| crystal | space group | case | theory | result |
|---|---|---|---|---|
| SrRhZn2Ga | P4/mmm | - | DFT (r2SCAN) | ε_2^inter(3 eV) 15; ε_2^inter(5 eV) 7.6 |
| C₂₆H₁₂Br₄GaS₁₄ | P2₁/m, monoclinic | -1.6% biaxial strain in the (001) plane | SOGGA | DOS within ~0.4 eV of E_F 0.051 states/eV per atom |
| LaGaO₂ | R3̄m, rhombohedral | - | DFT (r2SCAN) | V/N 17.9 Å³/atom |
| RuSi4P4 | P1 | Ru vacancy, in the growth that favours it most | r²SCAN with HSE06 band edges | formation energy at the VBM for charge state +1 2.77 eV; formation energy at the VBM for charge state 0 2.67 eV; formation energy at the VBM for charge state -1 4.02 eV; formation energy at the VBM for charge state -2 5.70 eV |
| LaMg₃Ag₂ | P6/mmm, hexagonal | - | DFT (r2SCAN) | abs. cross section per particle volume (small sphere in water, 400–700 nm) 26 μm²/μm³; abs. cross section per particle volume (small sphere in water, 700–1350 nm) 4.5 μm²/μm³ |
| In₂GaI₃ | Immm, orthorhombic | - | r²SCAN+rVV10 | formation energy per atom -0.39 eV/atom |
| CsLiZrSe3 | P21/m | - | r²SCAN+rVV10 | m_e* 0.96 m_0 |
| C15 NbCo2 | Fd-3m | neutral Nb vacancy, Nb-rich | DFT (r2SCAN) | energy of formation 2.59 eV |
| Pb₄P₅N₃ | R3, rhombohedral | - | DFT (r2SCAN) | V/N 21.7 Å³/atom |
| SrZrSi₂O₇ | C2, monoclinic | - | DFT (r2SCAN) | phonon cutoff frequency 1090 1/cm; frequency of the highest longitudinal optical (LO) mode at the Γ point 1087 1/cm; phonon band center 451 1/cm; first-moment Debye temperature 866 K; width of the widest forbidden frequency range between phonon bands 151 1/cm; zero-point vibrational energy (ZPVE) 83.9 meV atom⁻¹ |
| C₁₂H₁₄Cl₂N₄Pd₂ | P2₁/c, monoclinic | - | r²SCAN+rVV10 | m_e* 9.90 m_0 |
| Sn₂SiS₂Se₄ | P3m1, trigonal | at 3 GPa | optB88-vdW | V/N 22.3 Å³/atom |